Simulation summary

monoclinic Zn4CoIr7 (C2) by GGA-PBEsol (remark: another spin order may be lower) → net magnetic moment per formula unit 2.16 μB
cubic CaSn3 (Pm-3m) by GGA-PBE → magnetic moment per formula unit 0.00 μB
rhombohedral Ba2MgB6O12 (R-3) by r²SCAN → magnetic moment 0.00 μB per formula unit
monoclinic Co3AlO6 (C2/m) by r2SCAN+U → net moment per formula unit 6.0 μB
trigonal Ba3Hf2MnO9 (P-3m1) by GGA-PBEsol (remark: other calculations of this phase find no net moment) → net magnetic moment 3.0 μB per formula unit
monoclinic TaIO2F4 (C2) by r2SCAN+D4 → total magnetic moment per formula unit 0.00 μB
orthorhombic Nb5CuB3 (Pmc2_1) by r²SCAN → net moment 0.00 μB/formula unit
orthorhombic SrAl (Pmmn) by r²SCAN → total magnetic moment 0.1 μB/formula unit
orthorhombic LiSc4Ge4 (Pnma) by r²SCAN → net magnetic moment per formula unit 0.00 μB
NaCa2SbH2 (Cmcm) by r²SCAN → total magnetic moment per formula unit 0.00 μB
orthorhombic TlAu3S2 (Ima2) by r²SCAN → magnetic moment 0.00 μB/formula unit
trigonal In4B9N13 (P-3m1) by r²SCAN → magnetic moment per formula unit 0.00 μB